First-principles data

At the r2SCAN+rVV10 level, the W5Mo(12-32) surface in P-3m1 shows a work function of 4.35 eV. According to r2SCAN+rVV10, the Na2SnGeI3Br3(101) surface in P2_1/m has a surface energy of 0.15 J/m². At the DFT (PBEsol) level, BiInAs2 in R3m shows a density of states within about 0.4 eV of the Fermi level of 0.475 states/eV per atom. At the DFT (PBEsol) level, Ti2Sn3C5 in R3m shows a volume of 14.5 Å³ per atom. According to r2SCAN meta-GGA, Ra3Y2MoO9 in P-3m1 has an electron density of states mass of 3.5 m_e, an effective density of conduction states at 300 K of 1.7e+20 per cm³, a distance to the next conduction band of 0.12 eV, a hole mass of 3.4 m_e, a hole density of states mass of 6.7 m_e and an effective density of valence states at 300 K of 4.4e+20 per cm³. At the r2SCAN+U level, Cr2P4O13 (chromium(III) tetraphosphate) in P2_1/c shows an electron density of states mass of 4.2 m_e, an effective density of conduction states at 300 K of 2.2e+20 per cm³, a distance to the next conduction band of its spin of 0.00 eV, a distance to the conduction bottom of the other spin of 0.94 eV, a hole mass of 11 m_e and a hole density of states mass of 8.8 m_e. At the r2SCAN meta-GGA level, the Pb2SO4F2(001) surface in C2/c (12.3 Å thick film) shows a surface electron affinity of 1.61 eV. According to r2SCAN meta-GGA, Sr2HfSnO6 in P2_1/c has an electron Frohlich coupling of 1.92, an electron polaron binding of 128 meV, an electron polaron mass of 0.58 m_e and a mean longitudinal polar phonon of 65 meV.